DFT results

Compound  Symmetry  System  Functional  Median free path (heat carriers) [nm]  Median speed (heat carriers) [km/s]  Median lifetime (heat carriers) [ps]
Ba2Cu(AsO4)2  C2/m  evaluated at temperature T = 600 K  r2SCAN  5.7  2.2  2.4